DFT results

At the r2SCAN level, YMg2ZrAu4 in P4/mmm shows an electron phonon coupling lambda of 0.69, a three lowest branches share of lambda of 46 %, a superconducting temperature of 1.7 K, a superconducting temperature anisotropic of 1.8 K, a superconducting temperature by McMillan's formula of 1.9 K and a superconducting temperature by Allen and Dynes formula of 2.0 K.

According to PBEsol+SOC, CuAl2-type Ta2Ni has an electron phonon coupling lambda of 0.62, a three lowest branches share of lambda of 32 %, a superconducting temperature of 2.8 K, a superconducting temperature anisotropic of 3.0 K, a superconducting temperature by McMillan's formula of 3.1 K and a superconducting temperature by Allen and Dynes formula of 3.2 K. Experiment gives Ta2Ni (I4/mcm) a superconducting temperature of 0.9 K (C16).

At the PBEsol level, ZnMn2Se4 in Fd-3m shows an electron phonon coupling lambda (carriers by spin, minority) of 0.37 and a transport electron phonon coupling (carriers by spin, minority) of 0.39.

At the r2SCAN level, LaRh2B2C in I4/mmm shows an electron phonon coupling lambda of 0.30, a three lowest branches share of lambda of 37 %, a superconducting temperature of 0.00 K, a superconducting temperature anisotropic of 0.00 K, a Sommerfeld coefficient with phonon enhancement of 5.7 mJ/(K² mol of formula units) and a states of both spins at Fermi level of 0.31 per eV per atom.